Mg6TiO8 (space group Fm-3m) | DD-r²SCANH | computed E_gap 7.10 eV
Ac2 Al1 Fe1 O6 (space group P4/nbm) | r²SCAN+U | computed E_gap 2.75 eV
BeCd3S4 (space group I-42m) | DFT-HSE06 | computed E_gap 2.74 eV
Cl7 Cs1 Cu2 K2 (space group I4/mmm) | DFT-HSE06 | computed E_gap 0.30 eV
Ba3 In2 Sb4 (space group C2/c) | DFT-HSE06 | computed E_gap 0.88 eV
Li2 Rb1 Se2 Tl1 (space group P4mm) | CAM-B3LYP | computed E_gap 4.58 eV
Mg2 Ni1 O6 Pd1 (space group R3) | TM | computed E_gap 1.30 eV
Sr2NiPdP2 (space group P-6m2) | DFT-HSE06 | computed E_gap 0.00 eV
Cu4 Te4 Ti1 (space group P4̄3m) | r²SCANh | computed E_gap 1.67 eV
BaCuCrAs2 (space group I-4m2), (100) surface, 8.1 Å film | PBEsol+DMFT | computed E_gap 0.00 eV
Co1 Ni1 O3 (space group P1̄) | DFT-HSE06 | computed E_gap 1.95 eV
YV0.5Cr0.5O3 (space group Pnma), random alloy | DFT-HSE06 | computed E_gap 2.90 eV
B1 O2 Tl1 (space group P4₁) | DFT-HSE06 | computed E_gap 3.79 eV
CrTiS4 (space group P2/m) | r²SCAN+rVV10 | computed E_gap 0.00 eV
AlIn3P3Sb (space group Pm), +1.2% uniaxial strain along [100] | DFT-HSE06 | computed E_gap 0.81 eV
Cr2 Mn1 O6 Zn1 (space group R3) | r²SCAN+U | computed E_gap 1.55 eV